Computed values

| crystal | symmetry | system | functional | remark | result |
|---|---|---|---|---|---|
| K$_{3}$NaO$_{6}$Os | #167 | - | r²SCAN | - | convex hull distance ΔE$_{hull}$ 0.0 meV/atom; E$_{coh}$ per atom 4.20 eV per atom; crystallographic density D$_{x}$ 4.07 g/cm3; DFT+SOC formation energy -1.582 eV per atom |
| Ca2H2(CN2) | P-3m1 | - | r²SCAN | - | splitting of the top two valence bands 0.67 eV |
| ClI$_{3}$Zr | #186 | - | HSE06+D3 | doubtful: two programs disagree under rev-vdW-DF2 | lattice constant c 7.103 Å |
| InAl3As4 | P-43m | interstitial As, in the growth that favours it most | r2SCAN with HSE06 band edges | further charges may be stable | energy of defect formation with the Fermi level at the gap centre 3.16 eV |
| Al$_{11}$LaPt | #12 | - | r²SCAN | - | bare conduction-electron plasma energy E$_{p}$ 5.85 eV; lowest unscreened intraband plasma energy over electric-field directions 4.86 eV; first (lowest) plasmon energy 15.25 eV; plasmonic figure of merit −ε′/ε″ at 633 nm 0.94; fraction of incident sunlight absorbed by an opaque specimen 21 %; visible light transmission (VLT) through a 10 nm film 13 % |
| Sr2YCu2FeO7 | Ima2 | - | r2SCAN+U | - | Y 4d orbital occupancy per atom 1.2; occupied Y 4d band center relative to the valence band maximum -3.39 eV; Cu 3d orbital occupancy per atom 9.2; occupied Cu 3d band center relative to the valence band maximum -3.74 eV; Fe 3d orbital occupancy per atom 5.8; occupied Fe 3d band center relative to the valence band maximum -5.16 eV |
| Bi$_{2}$ClLuO$_{4}$ | #123 | - | r²SCAN | - | Lu 5d orbital occupancy per atom 1.1; occupied Lu 5d band center relative to the valence band maximum -3.18 eV; Lu 4f orbital occupancy per atom 14; occupied Lu 4f band center relative to the valence band maximum -2.17 eV; Bi 6s orbital occupancy per atom 1.7; occupied Bi 6s band center relative to the valence band maximum -8.27 eV |
| Ca$_{8}$CuIn$_{2}$ | #12 | - | r²SCAN | - | ħω_p 1.97 eV; v$_{F}$,rms 2.60 ×10⁵ m/s; bulk resistivity × electron mean free path 35.8 ×10⁻¹⁶ Ω m²; ħω_p,min 1.71 eV; maximum Drude plasma frequency 2.17 eV; product of bulk resistivity and mean free path (ρ$_{0λ}$) along the optimal axis 29.6 ×10⁻¹⁶ Ω m² |
| B$_{2}$Mg$_{3}$O$_{8}$Ti | #26 | holes | r2SCAN with spin–orbit coupling | The holes are so heavy that they may hop rather than move in bands, which the calculation assumes | Seebeck coefficient (1e+18 cm⁻³ doping, 300 K) 802 μV/K; Seebeck coefficient (1e+19 cm⁻³ doping, 300 K) 603 μV/K; Seebeck coefficient (1e+20 cm⁻³ doping, 300 K) 406 μV/K; Seebeck coefficient (1e+21 cm⁻³ doping, 300 K) 210 μV/K |
| Bi$_{2}$PdSc$_{6}$ | #189 | - | r²SCAN | - | d ln μ/d ln V of the magnetic moment μ 0.58; modulus of hydrostatic compression 72.4 GPa |
| Cu$_{3}$Mg$_{2}$Zn | #194 | - | the RPA on formation and cohesion (on r2SCAN's orbitals) | - | RPA cohesive energy 2.43 eV per atom; energy of formation from the elements within the RPA -0.16 eV per atom |
| Cs$_{2}$Ga$_{2}$S$_{3}$Te | #8 | - | r2SCAN+rVV10 | - | electron density-of-states effective mass 2.0 mₑ; conduction-band effective DOS at 300 K 7.1e+19 cm^-3; energy offset of the second conduction band from the first 0.64 eV; hole mass 0.98 mₑ; hole density-of-states effective mass 2.2 mₑ; effective density of states in the valence band at 300 K 8.1e+19 cm^-3 |
| amorphous In$_{0.15}$Se$_{0.66}$S$_{0.19}$ | - | - | r2SCAN with HSE06's shift | a learned potential made the glass | index of refraction (n) for 1550 nm light 2.782 |
| RbLiH2Cl4 | I222 | - | PBEsol+D3 | - | average electron effective mass 0.44 mₑ |
| Cs$_{6}$OSe$_{2}$ | #164 | 1 GPa | PBEsol | doubtful | orientationally averaged effective hole mass (harmonic average) 1.226 mₑ |
| C$_{11}$H$_{10}$N$_{2}$O$_{5}$S | #2 | - | r2SCAN+rVV10 shifted to the HSE06 gap | - | n (λ = 589 nm, E at 36° to c) 1.58; refractive index at 589 nm for light polarized at 26° to b 1.77; index of refraction at 589 nm along a principal axis tilted 49° from a 1.80 |
| BaAuAl2 | R3m | - | r²SCAN | - | Ba 5p orbital occupancy per atom 6.0; barycentre of the filled part of the Ba 5p band referenced to the Fermi energy -13.87 eV; Au 5d orbital occupancy per atom 9.6; barycentre of the filled part of the Au 5d band referenced to the Fermi energy -5.53 eV; Al 3p orbital occupancy per atom 2.6; barycentre of the filled part of the Al 3p band referenced to the Fermi energy -2.78 eV |
| Au$_{4}$Zn$_{5}$ | #139 | - | MS1 | - | electronic DOS in a window of about ±0.2 eV centered on the Fermi energy 0.220 states/eV per atom |
| Li$_{7}$O$_{6}$Ta | #146 | n-type carriers | r2SCAN with spin–orbit coupling | The electrons are so heavy that they may hop rather than move in bands, which the calculation assumes | peak relaxation-time-normalized power factor at 300 K 22 ×10¹⁰ W/(m K² s); peak relaxation-time-normalized power factor at 600 K 23 ×10¹⁰ W/(m K² s); peak relaxation-time-normalized power factor at 900 K 22 ×10¹⁰ W/(m K² s) |
| Ca$_{2}$Ta$_{2}$O$_{7}$(100) (Fd$\bar{3}$m) on a GdTaO$_{4}$(001) (P2/c) substrate | - | - | r2SCAN+rVV10 | - | work of separation (WoS) 1.58 J/m²; minimum atom–atom distance between film and substrate 1.98 Å; potential step due to the interface dipole -0.67 eV |
| Ni$_{2}$SnZr$_{2}$ | #136 | (100)-oriented surface, 3.5 Å thick | HSE06 | - | vacuum work function 3.70 eV |
| Ag$_{2}$HfTi | #99 | - | OFR2 | - | electronic DOS in a window of about ±0.2 eV centered on the Fermi energy 0.570 states/eV per atom; average electron speed at the Fermi level 4.153 10⁵ m/s |
| In3GaO6 | R-3 | - | full matrix elements in PBEsol, on HSE06's bands | - | electron mobility μ$_{e}$ (full matrix elements) 470 cm²/(V s) |
| KAsF6 | R-3m | Sr on K's site | r2SCAN with HSE06 band edges | - | unpaired electron number in the q = +1 state 0.00; unpaired electron number in the q = 0 state 1; unpaired electron number in the q = -1 state 0.00 |